First-principles data

Crystal, Symmetry, System, Functional, Median speed (heat carriers along the best direction) [km/s], Median lifetime (heat carriers along the best direction) [ps]
orthorhombic BaGdAgS₃, Cmcm, calculated at 300 K, r2SCAN+rVV10, 1.7, 9.9